First-principles data

Compound & Space group & Theory & Calculated band-gap energy [eV] \\
\hline
K$_{3}$Hg$_{2}$ZnF$_{9}$ & P$\bar{3}$m1, No. 164 & HSE06 & 3.13 \\